Calculated properties

Calculations on GdScO3 (001) on a Mg2GeO4 (110) substrate with r2SCAN+rVV10 with HSE06 band edges (remark: 4f levels left out) yield a valence band discontinuity ΔEv (positive if higher in GdScO3) of 0.855 eV and a conduction band discontinuity ΔEc (positive if higher in GdScO3) of 1.89 eV. Calculations on R-3m LiRhO2(10-14) on I-42d AgAlS2(101) with r2SCAN+rVV10 with HSE06 band edges yield a valence band discontinuity ΔEv (positive if higher in LiRhO2) of -0.30 eV and a conduction band discontinuity ΔEc (positive if higher in LiRhO2) of -0.11 eV. Calculations on Fm-3m KF(100) on P4/mbm RbAlF4(001) with r2SCAN+rVV10 with HSE06 band edges yield a valence band discontinuity ΔEv (positive if higher in KF) of 0.335 eV and a conduction band discontinuity ΔEc (positive if higher in KF) of -0.924 eV. With r2SCAN+rVV10 with HSE06 band edges, we obtain for RbGeI3 (100) on a monoclinic Ga2O3 (100) substrate a valence band discontinuity ΔEv (positive if higher in RbGeI3) of 3.27 eV and a conduction band discontinuity ΔEc (positive if higher in RbGeI3) of -0.540 eV. With r2SCAN+rVV10, we obtain for I-42d AgInS2(110) on P-4m2 AlInP2(112) [zincblende (110)], fit 2 (remark: not checked against measurements) a valence band discontinuity ΔEv (positive if higher in AgInS2) of -0.11 eV and a conduction band discontinuity ΔEc (positive if higher in AgInS2) of -1.12 eV. Calculations on GaS (0001) on a RbTbS2 (0001) substrate with r2SCAN+rVV10 with HSE06 band edges (remark: 4f levels left out) yield a valence band discontinuity ΔEv (positive if higher in GaS) of -1.83 eV and a conduction band discontinuity ΔEc (positive if higher in GaS) of -2.68 eV. With r2SCAN+rVV10 with HSE06 band edges, we obtain for Ba3W2O9 (11-20) on a KInTe2 (211) substrate a valence band discontinuity ΔEv (positive if higher in Ba3W2O9) of -2.17 eV and a conduction band discontinuity ΔEc (positive if higher in Ba3W2O9) of 1.14 eV. Calculations on hexagonal CdSe (11-20) on a trigonal SiO2 (10-11) substrate, fit 2 with r2SCAN+rVV10 with HSE06 band edges yield a valence band discontinuity ΔEv (positive if higher in CdSe) of 3.12 eV and a conduction band discontinuity ΔEc (positive if higher in CdSe) of -3.29 eV. With r2SCAN+rVV10 with HSE06 band edges, we obtain for TlCl (110) on a KrF2 (101) substrate a valence band discontinuity ΔEv (positive if higher in TlCl) of 2.93 eV and a conduction band discontinuity ΔEc (positive if higher in TlCl) of 0.56 eV. Calculations on SiO2 (100) (I-42d) on an AlInAs2 (100) [zincblende (110)] substrate with r2SCAN+rVV10 with HSE06 band edges yield a valence band discontinuity ΔEv (positive if higher in SiO2) of -4.35 eV and a conduction band discontinuity ΔEc (positive if higher in SiO2) of 2.08 eV. With r2SCAN+rVV10 with HSE06 band edges, we obtain for ScAlN2 (010) [wurtzite (10-10)] on a ferroelectric orthorhombic HfO2 (100) substrate a valence band discontinuity ΔEv (positive if higher in ScAlN2) of 2.05 eV and a conduction band discontinuity ΔEc (positive if higher in ScAlN2) of 0.215 eV. Calculations on hexagonal MoS2 (0001) on a LaSF (001) substrate with r2SCAN+rVV10 with HSE06 band edges yield a valence band discontinuity ΔEv (positive if higher in MoS2) of 1.10 eV and a conduction band discontinuity ΔEc (positive if higher in MoS2) of 0.20 eV.